Computed values

amorphous Al oxynitride with 43% N by r²SCAN+rVV10 (remark: a learned potential made the glass; this method failed its lab check; its conductivities tend to be low) -> Allen-Feldman thermal conductivity (600 K) 1.98 W/(m K)
Ge$_7$Te$_{54}$S$_{39}$ glass by r²SCAN+rVV10 (remark: a learned potential made the glass; this method failed its lab check; its conductivities tend to be low) -> Allen-Feldman thermal conductivity (600 K) 0.142 W/(m K)
Sb$_{44}$Se$_{56}$ glass by r²SCAN+rVV10 (remark: a learned potential made the glass; this method failed its lab check; its conductivities tend to be low) -> Allen-Feldman thermal conductivity (600 K) 0.177 W/(m K)
P$_{10}$Te$_{10}$Se$_{80}$ glass (at.%) by r²SCAN+rVV10 (remark: a learned potential made the glass; this method failed its lab check; its conductivities tend to be low) -> Allen-Feldman thermal conductivity (600 K) 0.133 W/(m K)
amorphous Hf80Al20 oxynitride with 50% N by r²SCAN+rVV10 (remark: a learned potential made the glass; this method failed its lab check; its conductivities tend to be low) -> Allen-Feldman thermal conductivity (100 K) 0.380 W/(m K), Allen-Feldman thermal conductivity (150 K) 0.519 W/(m K), Allen-Feldman thermal conductivity (200 K) 0.633 W/(m K), Allen-Feldman thermal conductivity (250 K) 0.719 W/(m K), Allen-Feldman thermal conductivity (400 K) 0.867 W/(m K), Allen-Feldman thermal conductivity (500 K) 0.915 W/(m K)
Sb$_{11}$Te$_{89}$ glass by r²SCAN+rVV10 (remark: a learned potential made the glass; this method failed its lab check; its conductivities tend to be low) -> Allen-Feldman thermal conductivity (600 K) 0.161 W/(m K)
amorphous Hf39Zr36La25 oxynitride with 6% N by r²SCAN+rVV10 (remark: a learned potential made the glass; this method failed its lab check; its conductivities tend to be low) -> Allen-Feldman thermal conductivity (100 K) 0.409 W/(m K), Allen-Feldman thermal conductivity (150 K) 0.560 W/(m K), Allen-Feldman thermal conductivity (200 K) 0.670 W/(m K), Allen-Feldman thermal conductivity (250 K) 0.746 W/(m K), Allen-Feldman thermal conductivity (400 K) 0.865 W/(m K), Allen-Feldman thermal conductivity (500 K) 0.901 W/(m K)
(TiO$_2$)$_{0.857}$(Ta$_2$O$_5$)$_{0.143}$ glass by r²SCAN+rVV10 (remark: a learned potential made the glass; this method failed its lab check; its conductivities tend to be low) -> Allen-Feldman thermal conductivity (600 K) 1.18 W/(m K)
(Al$_2$O$_3$)$_{0.562}$(TiO$_2$)$_{0.234}$(TeO$_2$)$_{0.203}$ glass by r²SCAN+rVV10 (remark: a learned potential made the glass; this method failed its lab check; its conductivities tend to be low) -> Allen-Feldman thermal conductivity (100 K) 0.453 W/(m K), Allen-Feldman thermal conductivity (150 K) 0.702 W/(m K), Allen-Feldman thermal conductivity (200 K) 0.894 W/(m K), Allen-Feldman thermal conductivity (250 K) 1.04 W/(m K), Allen-Feldman thermal conductivity (400 K) 1.28 W/(m K), Allen-Feldman thermal conductivity (500 K) 1.35 W/(m K)
Si$_{0.72}$Y$_{0.28}$O$_{1.284}$N$_{0.384}$ glass by r²SCAN+rVV10 (remark: a learned potential made the glass; this method failed its lab check; its conductivities tend to be low) -> Allen-Feldman thermal conductivity (100 K) 0.392 W/(m K), Allen-Feldman thermal conductivity (150 K) 0.548 W/(m K), Allen-Feldman thermal conductivity (200 K) 0.659 W/(m K), Allen-Feldman thermal conductivity (250 K) 0.740 W/(m K), Allen-Feldman thermal conductivity (400 K) 0.885 W/(m K), Allen-Feldman thermal conductivity (500 K) 0.937 W/(m K)
Sb$_{30}$Te$_{24}$Se$_{46}$ glass by r²SCAN+rVV10 (remark: a learned potential made the glass; this method failed its lab check; its conductivities tend to be low) -> Allen-Feldman thermal conductivity (100 K) 0.150 W/(m K), Allen-Feldman thermal conductivity (150 K) 0.158 W/(m K), Allen-Feldman thermal conductivity (200 K) 0.161 W/(m K), Allen-Feldman thermal conductivity (250 K) 0.162 W/(m K), Allen-Feldman thermal conductivity (400 K) 0.164 W/(m K), Allen-Feldman thermal conductivity (500 K) 0.164 W/(m K)
(HfO$_2$)$_{0.4}$(La$_2$O$_3$)$_{0.155}$(SrO)$_{0.31}$(Al$_2$O$_3$)$_{0.135}$ glass by r²SCAN+rVV10 (remark: a learned potential made the glass; this method failed its lab check; its conductivities tend to be low) -> Allen-Feldman thermal conductivity (100 K) 0.375 W/(m K), Allen-Feldman thermal conductivity (150 K) 0.496 W/(m K), Allen-Feldman thermal conductivity (200 K) 0.582 W/(m K), Allen-Feldman thermal conductivity (250 K) 0.641 W/(m K), Allen-Feldman thermal conductivity (400 K) 0.735 W/(m K), Allen-Feldman thermal conductivity (500 K) 0.763 W/(m K)